{"formula": "RhCu₂Zn", "sg": "No. 119", "xc": "DFT-r2SCAN", "avg. Bader vol. (Rh) [Å^3]": 16.2, "avg. Bader vol. (Cu) [Å^3]": 11.4, "avg. Bader vol. (Zn) [Å^3]": 11.0}
{"formula": "RaHf(AsO₄)₂", "sg": "No. 12", "xc": "DFT-r2SCAN", "avg. Bader vol. (Ra) [Å^3]": 29.9, "avg. Bader vol. (Hf) [Å^3]": 9.9, "avg. Bader vol. (As) [Å^3]": 7.9, "avg. Bader vol. (O) [Å^3]": 17.1}
{"formula": "NbRhTe₂", "sg": "No. 14", "xc": "r2SCAN+rVV10", "avg. Bader vol. (Rh) [Å^3]": 17.6, "avg. Bader vol. (Nb) [Å^3]": 14.5, "avg. Bader vol. (Te) [Å^3]": 32.1}
{"formula": "Ba₂Pt₄Sn₃As", "sg": "No. 115", "xc": "DFT-r2SCAN", "avg. Bader vol. (Ba) [Å^3]": 25.1, "avg. Bader vol. (Pt) [Å^3]": 25.8, "avg. Bader vol. (Sn) [Å^3]": 20.7, "avg. Bader vol. (As) [Å^3]": 20.7}
{"formula": "ScNb₂Co₉", "sg": "No. 166", "xc": "DFT-r2SCAN", "avg. Bader vol. (Sc) [Å^3]": 10.6, "avg. Bader vol. (Nb) [Å^3]": 14.5, "avg. Bader vol. (Co) [Å^3]": 12.8}
{"formula": "Co₄MnS₈", "sg": "No. 12", "xc": "DFT-r2SCAN", "avg. Bader vol. (Co) [Å^3]": 9.1, "avg. Bader vol. (Mn) [Å^3]": 9.6, "avg. Bader vol. (S) [Å^3]": 19.6}
{"formula": "Rh2CuSn", "sg": "P4/mmm", "xc": "DFT-r2SCAN", "avg. Bader vol. (Rh) [Å^3]": 16.5, "avg. Bader vol. (Cu) [Å^3]": 11.3, "avg. Bader vol. (Sn) [Å^3]": 14.3}
{"formula": "Bi₃Te₄O₁₀Cl₅", "sg": "No. 12", "xc": "r2SCAN+rVV10", "avg. Bader vol. (Bi) [Å^3]": 18.3, "avg. Bader vol. (Te) [Å^3]": 17.8, "avg. Bader vol. (Cl) [Å^3]": 28.3, "avg. Bader vol. (O) [Å^3]": 13.8}
{"formula": "Ra₂VBr₆", "sg": "No. 14", "xc": "r2SCAN+U+rVV10", "avg. Bader vol. (Ra) [Å^3]": 31.1, "avg. Bader vol. (V) [Å^3]": 12.2, "avg. Bader vol. (Br) [Å^3]": 37.0}
{"formula": "MgCd4Te5", "sg": "R3m", "xc": "r2SCAN+rVV10", "avg. Bader vol. (Mg) [Å^3]": 7.7, "avg. Bader vol. (Cd) [Å^3]": 24.6, "avg. Bader vol. (Te) [Å^3]": 47.6}
{"formula": "Cr3C", "sg": "Cmcm", "xc": "DFT-r2SCAN", "avg. Bader vol. (Cr) [Å^3]": 10.4, "avg. Bader vol. (C) [Å^3]": 9.4}
{"formula": "Bi₄In₉Ga₃S₂₄", "sg": "No. 6", "xc": "r2SCAN+rVV10", "avg. Bader vol. (Bi) [Å^3]": 22.4, "avg. Bader vol. (In) [Å^3]": 15.4, "avg. Bader vol. (Ga) [Å^3]": 13.0, "avg. Bader vol. (S) [Å^3]": 27.6}
{"formula": "RbCeSn₂Cl₈", "sg": "No. 12", "xc": "r2SCAN+U", "avg. Bader vol. (Rb) [Å^3]": 28.1, "avg. Bader vol. (Ce) [Å^3]": 20.6, "avg. Bader vol. (Sn) [Å^3]": 26.5, "avg. Bader vol. (Cl) [Å^3]": 35.5}
{"formula": "Na₂AuSbCl₆", "sg": "No. 1", "xc": "r2SCAN+rVV10", "avg. Bader vol. (Na) [Å^3]": 9.4, "avg. Bader vol. (Au) [Å^3]": 28.9, "avg. Bader vol. (Sb) [Å^3]": 19.1, "avg. Bader vol. (Cl) [Å^3]": 32.4}
{"formula": "UNiSn", "sg": "No. 216", "xc": "DFT-r2SCAN", "avg. Bader vol. (U) [Å^3]": 22.5, "avg. Bader vol. (Ni) [Å^3]": 16.8, "avg. Bader vol. (Sn) [Å^3]": 26.3}
{"formula": "NdB6", "sg": "Pm-3m", "xc": "DFT-r2SCAN", "avg. Bader vol. (Nd) [Å^3]": 18.3, "avg. Bader vol. (B) [Å^3]": 8.7}